Simulation summary

Calculations on BeTe(110) with a Rh overlayer with r2SCAN with HSE06 band edges (remark: this method failed a lab check: a barrier's change between two contacts on one III–V crystal; this method failed a lab check: a barrier's change between two nitrides or other such compounds on Si or Ge) yield a Schottky barrier Φn of 1.99 eV and a Schottky barrier Φp of 0.417 eV.
Calculations on KNb3O8 (Cmcm) (on the r2SCAN structure) with DD-r2SCANH with spin-orbit coupling yield a calculated minimum vertical gap between the valence and conduction bands of 5.42 eV.
With r2SCAN+rVV10, we obtain for KLiAgSbS4(0001) (P31) a surface energy of 0.3 J m⁻².
With DFT (PBEsol), we obtain for lead cadmium fluoride (PbCdF4) (P4/mmm) a formation enthalpy of -2.3 eV atom⁻¹.
Calculations on potassium vanadium oxide (K2V3O8) (P4bm) with Slack's formula on r2SCAN+U's elastic constants yield a Slack-model lattice thermal conductivity κL at 300 K of 0.8 W m⁻¹ K⁻¹.
With DFT (r2SCAN), we obtain for barium cobalt phosphide (BaCo2P2) (I4/mmm) a spontaneous magnetization of 0.14 T and a spin polarisation at the Fermi level of 41 %.
Calculations on michenerite (BiPdTe) with r2SCAN+rVV10 yield a wavelength at the reflectance minimum of 590 nm and a dip reflectance of 52 %.
With the Boltzmann equation for a metal (r2SCAN, scaled by Ziman's formula, with PBEsol's spin-orbit correction), we obtain for scandium hafnium nitride (ScHf6N8) (Fm-3m) a ρph(77 K) from Ziman's formula (r2SCAN, with any SOC correction) of 1.74 μΩ cm.
Calculations on Al2Te3 (Cc) with r2SCAN+rVV10 yield a hole effective mass at 12° from the c axis of 0.40 m₀, a hole effective mass at 12° from the normal to the bc plane of 1.6 m₀ and an effective mass of holes in the b direction of 4.4 m₀.
With r2SCAN+rVV10, we obtain for C13H14BrN3O2 (P-1) a splitting of the top two valence bands of 0.01 eV.
With DFT (r2SCAN), we obtain for BaGaON (Pca21) a hole polaron coupling constant (Froehlich alpha) of 3.29, a hole-polaron binding energy Eb of 149 meV and an average LO phonon energy of 42 meV.
With DFT (r2SCAN), we obtain for ZnSe(110) with a NiSi2 overlayer an interface energy of 1.10 J m⁻².
Calculations on Sc5Co4Pd (P4/mmm) with DFT (r2SCAN) yield an elastic constant C11 of 190 GPa, an elastic constant C12 of 59.5 GPa, an elastic constant C13 of 60.2 GPa, an elastic constant C33 of 192 GPa, an elastic constant C44 of 58.0 GPa and an elastic constant C66 of 60.8 GPa.
Calculations on rubidium calcium manganese bromide (RbCaMnBr5) (C2/c) with r2SCAN+U+rVV10 yield a me* of 1.60 m₀.
Calculations on Se (C2221) with r2SCAN+SOC yield a ratio of a-axis electrical conductivity to relaxation time at 900 K without doping of 0.0024 ×10¹⁸ per Ω m s, a ratio of b-axis electrical conductivity to relaxation time at 900 K without doping of 0.0016 ×10¹⁸ per Ω m s and an intrinsic c-axis conductivity normalised by the relaxation time τ at 900 K of 0.0027 ×10¹⁸ per Ω m s.
With r2SCAN+U, we obtain for Ba2Ni(OH)6 (P21/c) an electric field gradient (EFG) Vzz at barium nuclei of 5.90 ×10²¹ V/m², a ηQ(Ba) of 0.60, a magnitude of CQ(Ba) of 33.6 MHz, a position of the highest-frequency peak in the barium NQR spectrum of 17.8 MHz, an electric field gradient (EFG) Vzz at nickel nuclei of 5.61 ×10²¹ V/m² and a ηQ(Ni) of 0.35.
Calculations on the Zn(Al)-H(i) complex in aluminum nitride (AlN) with hybrid DFT (HSE06) yield a binding energy of the complex (> 0 is attractive) for Zn(Al)^{0} + H(i)^{+} -> (Zn(Al)-H(i))^{+} of 0.48 eV, a binding energy of the complex (> 0 is attractive) for Zn(Al)^{-} + H(i)^{+} -> (Zn(Al)-H(i))^{0} of 1.29 eV and a binding energy of the complex (> 0 is attractive) for Zn(Al)^{-} + H(i)^{-} -> (Zn(Al)-H(i))^{2-} of -0.40 eV.
With DFT (r2SCAN), we obtain for Nb2W4Mo3 intermetallic (P-3m1) an elastic constant C11 of 424 GPa, an elastic constant C12 of 185 GPa, an elastic constant C13 of 201 GPa, an elastic constant C33 of 408 GPa, an elastic constant C44 of 137 GPa and an elastic constant C14 of -24.0 GPa.
Calculations on Sn on Bi's site in Bi12SiO20 (I23) (in the growth that favours it most) with r2SCAN with HSE06 band edges yield a defect formation enthalpy with the Fermi energy at midgap of 1.49 eV.
Calculations on lanthanum platinum germanide (LaPtGe3) (I4mm) with WC (remark: doubtful: it includes the strain energy of another functional's geometry) yield a formation enthalpy of -0.8 eV atom⁻¹.
With DFT (r2SCAN), we obtain for monoclinic CsHSO4 an electron density-of-states effective mass of 0.50 m₀, an effective density of states for electrons at T = 300 K of 8.8e+18 cm^-3, an E_CB2 − E_CB1 of 1.35 eV, a hole mass of 41 m₀, a density-of-states mass md* for holes of 21 m₀ and a valence band effective density of states Nv at 300 K of 2.3e+21 cm^-3.
Calculations on Fm-3m LaBi(100) on Fm-3m Cu(111), fit 3 with r2SCAN+rVV10 yield a work of interfacial separation of 1.69 J m⁻², a shortest nearest-neighbour distance across the interface of 2.68 Å and a Φ(film) − Φ(substrate) of -1.20 eV.
With DFT (r2SCAN), we obtain for calcium silver vanadium oxide (CaAgVO4) (Pnma) (T = 300 K) an intragranular κ_lat along the b axis (grain size 100 nm) of 1.4 W m⁻¹ K⁻¹.
Calculations on zinc dissolved at low concentration in η-AuSn4 (Ccce) with DFT (r2SCAN) (remark: it replaces Sn; with a chemical potential of 0.0 eV for the replaced atom) yield a solution energy relative to the elemental solute of 0.05 eV.
With hybrid DFT (HSE06), we obtain for Sr4SbPBr2 (P21/m) a calculated bandgap energy of 1.6 eV.
With DFT (r2SCAN), we obtain for a (131)-oriented surface of niobium germanide (Nb5Ge) (Cmmm) an electron work function of 4.5 eV.
Calculations on Na2ZnGe2Se6 (I4/mcm) with vdW-DF2 yield a formation enthalpy of -0.6 eV atom⁻¹.
With r2SCANh, we obtain for brownmillerite Sr2In2O5 (Ima2) a calculated minimum vertical gap between the valence and conduction bands of 2.21 eV, a calculated density of 5.78 g cm⁻³ and a decomposition energy (negative if stable) of 45 meV/atom.
With DFT (r2SCAN), we obtain for Ti4Ni15Al (P4/mmm) a 3d orbital population per Ti atom (occupied states) of 3.0, an occupied Ti 3d band centre relative to EF of -2.86 eV, a 3d orbital population per Ni atom (occupied states) of 8.9, an occupied Ni 3d band centre relative to EF of -2.14 eV, a 3p orbital population per Al atom (occupied states) of 2.5 and an occupied Al 3p band centre relative to EF of -4.27 eV.
With r2SCAN+rVV10, we obtain for KLiSnSe2 (C2/m) an energy above the ground-state hull of 48 meV/atom, a cohesive energy (E_coh) of 3.31 eV atom⁻¹, a calculated density of 3.79 g cm⁻³ and a formation energy with SOC of -1.022 eV atom⁻¹.
With r2SCAN+rVV10, we obtain for rubidium lithium platinum chloride (RbLiPtCl6) (P312) an energy above the ground-state hull of 74 meV/atom, a cohesive energy (E_coh) of 3.22 eV atom⁻¹, a calculated density of 3.34 g cm⁻³ and a formation energy with SOC of -1.394 eV atom⁻¹.
With r2SCAN+rVV10, we obtain for thallium mercury palladium chloride (Tl2HgPdCl6) (C2/m) a cell volume per atom of 28 Å³/atom.